First-principles data

Task: estimate the r2SCAN result for TlLu4N3 (P63/mmc).
Answer: shear modulus 94 GPa and Young's modulus 229 GPa

Task: estimate the r2SCAN result for rhombohedral Sr₂Pd₆AlAs (R-3m, no. 166).
Answer: shear modulus 20.3 GPa, Young's modulus 56.5 GPa, Poisson ratio 0.39, density 7.20 g/cm³, hydrostatic bulk modulus 88.4 GPa and universal anisotropy index 1.8

Q: What does r²SCAN+rVV10 give for triclinic C₂₄H₂₂Cl₂CoN₆O₂ (P-1, no. 2)?
A: The shear modulus is 6.4 GPa, the Young's modulus is 16.6 GPa, the Poisson ratio is 0.29, the density is 1.61 g/cm³, the hydrostatic bulk modulus is 11.3 GPa and the universal anisotropy index is 3.0.

Q: What does r²SCAN+rVV10 give for tetragonal LaCu₄Zn₂ (I4/mmm, no. 139)?
A: The shear modulus is 42 GPa and the Young's modulus is 112 GPa.